DFT results

DFT (r2SCAN) gives Ce3Si2 (P4/mbm) a ρλ along the worst axis of 56.3 ×10⁻¹⁶ Ω m² and a transport spin polarisation of 1 %.

DFT (r2SCAN) predicts that Hf2Mo2N (No. 166) has a heat of formation of -0.55 eV/atom.

DFT (r2SCAN) predicts that Rb2ZnSnTe4 (I-42m) has a high-frequency dielectric constant ε∞ (r2SCAN) of 6.22.

r2SCAN+rVV10 predicts that Cl6LiPbRb (No. 149) has a VBM-referenced center of mass of the occupied Cl 3p partial DOS of -0.93 eV.